When an YSi$_{2}$(001) (I4$_{1}$/amd)/Cu$_{2}$ZnGeSe$_{4}$(001) (I-42m) junction is calculated with r2SCAN+rVV10, the d$_{min}$ (film–substrate) is 2.32 Å and the interface dipole is 0.0120 eV.
When a ZrSi(111) (Cmcm)/In$_{4}$Se$_{3}$(010) (Pnnm) junction is calculated with r2SCAN+rVV10, the d$_{min}$ (film–substrate) is 2.76 Å and the interface dipole is -0.03 eV.
When a Nb$_{3}$Sn(100) (Pm-3n)/CsPbF$_{3}$(100) (Pm-3m) junction is calculated with r2SCAN+rVV10, the d$_{min}$ (film–substrate) is 2.01 Å and the interface dipole is 0.0312 eV.
When an YZn(110) (Pm-3m)/CdZnTe$_{2}$(112) (P-4m2) [zincblende (110)] junction is calculated with r2SCAN+rVV10, the d$_{min}$ (film–substrate) is 2.57 Å and the interface dipole is -0.58 eV.
We ran r2SCAN+rVV10 on a MgPd(110) (Pm-3m)/Ca$_{3}$WO$_{6}$(010) (P2$_{1}$/c) junction and found that its d$_{min}$ (film–substrate) is 1.96 Å and its interface dipole is 1.06 eV.
We ran r2SCAN+rVV10 on a Nb$_{2}$AlC(0001) (P6$_{3}$/mmc)/GaF$_{3}$(01-12) (R-3c) junction and found that its d$_{min}$ (film–substrate) is 2.10 Å and its interface dipole is -1.78 eV.
We ran r2SCAN+rVV10 on a GeO$_{2}$(10-10) (P3$_{1}$21)/RbLuO$_{2}$(0001) (R-3m) junction and found that its d$_{min}$ (film–substrate) is 2.77 Å.
When a TaAs(103) (I4$_{1}$md)/CdCN$_{2}$(01-12) (R-3m) junction, coincidence cell 2 is calculated with r2SCAN+rVV10, the d$_{min}$ (film–substrate) is 2.12 Å and the interface dipole is 0.568 eV.